Calculated properties

Compound, Symmetry, Case, Functional, Remark, Result
ordered Si₀.₅Ge₀.₅S₂, P2₁, -, SevenNet-l3i5+D3(BJ) (machine-learned potential), -, G_H 10.83 GPa; VRH-averaged elastic modulus E 27.09 GPa; highest zone-center phonon frequency of the computed cell 534.9 cm⁻¹; mixing enthalpy with respect to P21/c SiS₂ and P21/c GeS₂ 4.679 meV per atom; Poisson's ratio (Voigt–Reuss–Hill average) 0.251
Ba₃MnSn₂O₉ (barium manganese tin oxide), P3̄m1, "(101̄0) face, terminated by half a layer of O, with BaSnO, 2 O and BaSnO beneath, from the bulk band edges", r2SCAN+U, -, E_vac − E_CBM 5.4 eV
ZnCdO2, P-4m2, -, r²SCAN, -, volume 14 Å³ per atom
Ga₂In₂N₃Sb, R3m, at 16 gigapascals, r²SCAN, doubtful: the cell may not be fully relaxed, lowest optical-branch frequency at the BZ center (negative for an imaginary mode) 26.37 cm⁻¹
CdAlSbTe, R3m, Cd vacancy, r2SCAN+rVV10 with HSE06 band edges, further charges may be stable, "ZPL of the conduction-band-to-defect transition (initial charge state -1) 0.98 eV; lattice reorganization energy λ (e⁻ capture, initial q = -1) 0.43 eV; mean energy of the phonons coupled to electron capture by a center of charge -1 21 meV; S (Huang–Rhys, lower bound) for e⁻ capture at q = -1 21.1; classical electron capture barrier ΔE_b (initial charge -1) 0.17 eV; emission peak energy for radiative electron capture in charge state -1 0.54 eV"
Ba₂RhZrO₆ (barium rhodium zirconium oxide), Fm3̄m, -, r²SCAN, -, "bare Drude plasma energy 1.78 eV; ħω of the lowest plasmon 0.83 eV; width of the transparent region above the plasmon frequency 1.03 eV; opaque-surface solar absorptance α_sol 81 %; visible light transmittance of a 10 nm film 82 %; mean ε2 over 800–2500 nm (interband only, no Drude term) 0.17"
a-La₂₀Al₂₀O₆₀ (at.%), -, Co substitutional on Al (Co_Al), HSE06, this method failed its lab check; a learned potential made the glass, "σ[ε(+1/0)] over sites, level referenced to the VBM 0.24 eV; σ[ε(0/-1)] over sites, level referenced to the VBM 0.18 eV; σ[ε(-1/-2)] over sites, level referenced to the VBM 0.22 eV"
CuRuO₃ (copper ruthenium oxide), R3̄m, -, r2SCAN+U, the magnetic order is undecided, site magnetic moment (max.) 1.29 Bohr magnetons; magnitude of the spin polarisation of the Fermi-level density of states 76 %; energy of the lowest non-ferromagnetic order relative to the ferromagnetic state -43 meV per magnetic atom
Mn₂FeAlO₆ (manganese iron aluminum oxide), P1, -, r2SCAN+U, -, absolute difference between majority- and minority-spin VBM energies 1.44 eV; E_CBM(opposite spin) − E_CBM 2.32 eV
Sc2Ag12Al7, P-3, -, r²SCAN, -, V_zz at the Sc nucleus -1.93 ×10²¹ V/m²; EFG asymmetry (Sc) 0.00; abs(C_Q) for Sc 10.3 MHz; highest ν_NQR(Sc) 2.20 MHz
intermetallic ScAgSn, P6₃mc, "Cd substitutional on Sn (Cd_Sn), substituted fraction x = 1/12", PET-OMAD-S (machine-learned potential), -, substitutional energy 1.1 eV
NbAg₃Se₂S₂, Cmm2, p-type transport, r2SCAN + SOC, -, (S²σ/τ)_max at T = 300 K 15 ×10¹⁰ W/(m K² s); (S²σ/τ)_max at T = 600 K 38 ×10¹⁰ W/(m K² s); (S²σ/τ)_max at T = 900 K 55 ×10¹⁰ W/(m K² s)